Computed values

AgCd2GaS4 (100) (Pmn21) grown on CdO (100) (Fm-3m) by r²SCAN+rVV10 with HSE06 band edges -> valence band offset Ev(film) − Ev(substrate) 0.36 eV, conduction band offset Ec(film) − Ec(substrate) 1.71 eV
AlInN2 (110) (Pmc21) [wurtzite (10-10)] grown on NaLuS2 (0001) (R-3m), coincidence cell 2 by r²SCAN+rVV10 with HSE06 band edges -> valence band offset Ev(film) − Ev(substrate) -0.495 eV, conduction band offset Ec(film) − Ec(substrate) -1.23 eV
SnO2 (100) (P42/mnm) grown on Ba3As2O8 (01-12) (R-3m) by r²SCAN+rVV10 with HSE06 band edges -> valence band offset Ev(film) − Ev(substrate) 0.0409 eV, conduction band offset Ec(film) − Ec(substrate) -3.38 eV
Pm-3m CsCl(110) on R-3 MgTiO3(10-14) by r²SCAN+rVV10 with HSE06 band edges -> valence band offset Ev(film) − Ev(substrate) 0.17 eV, conduction band offset Ec(film) − Ec(substrate) 1.49 eV
Y2Si2O7 (010) (C2/m) grown on HfO2 (111) (Fm-3m) by r²SCAN+rVV10 with HSE06 band edges -> valence band offset Ev(film) − Ev(substrate) 0.280 eV, conduction band offset Ec(film) − Ec(substrate) 1.47 eV
Ga2AsP (100) (P-4m2) [zincblende (110)] grown on CuCl (110) (F-43m) by r²SCAN+rVV10 (remark: this method missed its lab check) -> valence band offset Ev(film) − Ev(substrate) -0.28 eV, conduction band offset Ec(film) − Ec(substrate) 0.22 eV
NaLuS2 (10-14) (R-3m) grown on ZnSe (110) (F-43m) by r²SCAN+rVV10 with HSE06 band edges -> valence band offset Ev(film) − Ev(substrate) -0.50 eV, conduction band offset Ec(film) − Ec(substrate) 0.40 eV
ZnGeO3 (0001) (R-3) grown on CuI (111)A (F-43m) by r²SCAN+rVV10 with HSE06 band edges -> valence band offset Ev(film) − Ev(substrate) -2.62 eV, conduction band offset Ec(film) − Ec(substrate) -0.72 eV